DFT results

## Rb2K2SSe (space group P4mm)
MS2 results
unit cell volume: 217.3 Å³
number of formula units Z: 1

## Au2BaO4 (space group I41/a)
r2SCAN meta-GGA results
unit-cell volume (Z = 4): 430.1 Å³

## TiNbNi2 (space group P4/mmm)
r2SCAN meta-GGA results
unit-cell volume: 54.96 Å³
number of formula units Z: 1

## Pd2NbTe3 (space group P21/m)
r2SCAN+rVV10 results
unit cell volume (Z = 2): 296.3 Å³
volume per atom: 24.69 Å³

## BiSc2O4Br (space group P4/mmm)
rev-vdW-DF2 results
cell volume V: 146.7 Å³
number of formula units Z: 1

## UPtGe (space group P63/mmc)
r2SCAN meta-GGA results
unit cell volume (Z = 4): 246.6 Å³
volume per atom: 20.55 Å³

## RhIrBaB2 (space group F222)
MACE-MPA-0 (machine-learned potential) results
cell volume: 362.5 Å³
number of formula units Z: 4

## NaErTi2O6 (space group Pmn21)
r2SCANh results
unit cell volume: 215.0 Å³
number of atoms in the cell: 20
volume per atom: 10.75 Å³

## PdNbTaTe6 (space group Cm)
r2SCAN+rVV10 results
cell volume V: 493.5 Å³
number of formula units Z: 2
volume per atom: 27.42 Å³

## Na2HF (space group P4/mmm)
PET-OMAD-S (machine-learned potential) results
cell volume V: 52.19 Å³
number of atoms in the cell: 4

## GaIn4Sb5 (space group R3m)
DFT (PBEsol) results
volume of the conventional unit cell (hexagonal axes): 1003 Å³
number of formula units Z: 3

## Mo2NbN3 (space group P-3m1)
DFT-LDA results
unit cell volume (12 atoms): 119.4 Å³